Computed values

hexagonal FeInO3 [P63/mmc]; r2SCAN+U+rVV10, by a search for non-collinear orders; M_tot (noncollinear): 0.00 μB per formula unit
NaCa₃MgAlIr₂O₁₂ [I4₁/a, #88]; r2SCAN, by a search for non-collinear orders; M_tot (noncollinear): 0.66 μB per formula unit
MnTcO₃ [R3̄, #148]; r2SCAN+U, by a search for non-collinear orders; M_tot (noncollinear): 2.00 μB per formula unit